{"formula": "monoclinic Cd₆S₂Se₃Te", "sg": "Pm, No. 6", "xc": "DFT-r2SCAN", "enthalpy of formation [eV per atom]": -0.7}
{"formula": "triclinic Y₄C₃Br₄", "sg": "P-1, No. 2", "xc": "r²SCAN+D4", "enthalpy of formation [eV per atom]": -1.4}
{"formula": "trigonal Ra₃EuTa₂O₉", "sg": "P-3m1, No. 164", "xc": "DFT-r2SCAN", "enthalpy of formation [eV per atom]": -3.2}
{"formula": "triclinic KCN₆O₂", "sg": "P-1, No. 2", "xc": "MS1", "remark": "doubtful: it includes the strain energy of another functional's geometry", "enthalpy of formation [eV per atom]": 0.1}
{"formula": "tetragonal TaPt₄Zn₃", "sg": "P4/mmm, No. 123", "xc": "vdW-DF-cx", "remark": "doubtful: it includes the strain energy of another functional's geometry", "enthalpy of formation [eV per atom]": -0.6}
{"formula": "rhombohedral BaCa₂Sc₄O₉", "sg": "R-3m, No. 166", "xc": "DFT-PBEsol", "enthalpy of formation [eV per atom]": -3.3}
{"formula": "orthorhombic AgSbTe", "sg": "Pnma, No. 62", "xc": "DFT-HSE06", "remark": "doubtful: it includes the strain energy of another functional's geometry", "enthalpy of formation [eV per atom]": -0.1}
{"formula": "KAgZn3S2O2", "sg": "Cm", "xc": "DFT (LDA)", "enthalpy of formation [eV per atom]": -1.0}
{"formula": "PuZrF6", "sg": "R-3m", "xc": "r²SCAN+U", "enthalpy of formation [eV per atom]": -3.9}
{"formula": "HfVAl6", "sg": "P4/mmm", "xc": "DFT-r2SCAN", "enthalpy of formation [eV per atom]": -0.4}
{"formula": "trigonal Mo₆PtNi₂", "sg": "P-3m1, No. 164", "xc": "DFT-PBEsol", "enthalpy of formation [eV per atom]": 0.2}
{"formula": "orthorhombic Nb₂Ge", "sg": "Pnma, No. 62", "xc": "DFT-r2SCAN", "enthalpy of formation [eV per atom]": -0.5}
{"formula": "monoclinic KLiRhF₅", "sg": "C2/c, No. 15", "xc": "DFT-r2SCAN", "enthalpy of formation [eV per atom]": -2.5}
{"formula": "C4H12B10O4", "sg": "P-1", "xc": "r²SCAN+rVV10", "enthalpy of formation [eV per atom]": -0.4}
{"formula": "rhombohedral AmAs", "sg": "R-3m, No. 166", "xc": "DFT-PBEsol", "remark": "not the ground state", "enthalpy of formation [eV per atom]": -1.1}
{"formula": "rhombohedral Ti₂PdCu₂Zn₂", "sg": "R-3m, No. 166", "xc": "DFT-r2SCAN", "enthalpy of formation [eV per atom]": -0.2}